First-principles data

compound, space group, theory, result
Cu2InBSe4, No. 121, r2SCAN meta-GGA, modulus of rigidity (G) 33 GPa; tensile modulus 87 GPa
SnAs2, No. 12, r2SCAN meta-GGA, modulus of rigidity (G) 20 GPa; tensile modulus 50 GPa
Zr6SnO2F22, No. 186, r2SCAN meta-GGA, modulus of rigidity (G) 50.1 GPa; tensile modulus 132 GPa; negative ratio of transverse to axial strain 0.31; density ρ 5.03 g/cc; bulk modulus under hydrostatic loading 118 GPa; A^U 0.96
SrMg2Zn, No. 63, r2SCAN meta-GGA, modulus of rigidity (G) 15.7 GPa; tensile modulus 40.3 GPa; negative ratio of transverse to axial strain 0.28; density ρ 3.13 g/cc; bulk modulus under hydrostatic loading 30.1 GPa; A^U 4.1
FeVSe4, Cm, r2SCAN+rVV10, modulus of rigidity (G) 20.1 GPa; tensile modulus 51.0 GPa; negative ratio of transverse to axial strain 0.27; density ρ 5.98 g/cc; bulk modulus under hydrostatic loading 29.6 GPa; A^U 5.3
FeRu6Ga5, No. 65, r2SCAN meta-GGA, modulus of rigidity (G) 109 GPa; tensile modulus 281 GPa; negative ratio of transverse to axial strain 0.29; density ρ 10.5 g/cc; bulk modulus under hydrostatic loading 228 GPa; A^U 0.28
La2Co3As4, No. 115, r2SCAN meta-GGA, modulus of rigidity (G) 64.9 GPa; tensile modulus 161 GPa; negative ratio of transverse to axial strain 0.24; density ρ 7.49 g/cc; bulk modulus under hydrostatic loading 104 GPa; A^U 0.23
CIPS (CIPS), No. 9, r2SCAN meta-GGA, modulus of rigidity (G) 16 GPa; tensile modulus 40 GPa
Li2SrSnO4, No. 121, r2SCAN+rVV10, modulus of rigidity (G) 40 GPa; tensile modulus 104 GPa
Mg2Ni3P, No. 194, r2SCAN meta-GGA, modulus of rigidity (G) 85.8 GPa; tensile modulus 214 GPa; negative ratio of transverse to axial strain 0.25; density ρ 5.61 g/cc; bulk modulus under hydrostatic loading 141 GPa; A^U 0.13
Nd5Bi3, No. 193, r2SCAN meta-GGA, modulus of rigidity (G) 30 GPa; tensile modulus 77 GPa
Mg5Ga4Al4, No. 87, r2SCAN meta-GGA, modulus of rigidity (G) 24.0 GPa; tensile modulus 63.9 GPa; negative ratio of transverse to axial strain 0.33; density ρ 3.47 g/cc; bulk modulus under hydrostatic loading 62.1 GPa; A^U 0.26